First-principles data

At the r2SCAN+rVV10 level, AlCd2LiS4 (Pmn21) shows a total magnetic moment of 0.00 μB/formula unit.
At the revPBE level, orthorhombic FeO3Tm (remark: in its own antiferromagnetic order; 4f moments left out) shows a total magnetic moment of 0.00 μB/formula unit.
At the DFT (r2SCAN) level, BaRh2Si2 (P21/c) shows a total magnetic moment per formula unit of 0.00 μB.
According to DFT (r2SCAN), AgAsMn (P-62m) has a magnetic moment of 0.00 μB/formula unit.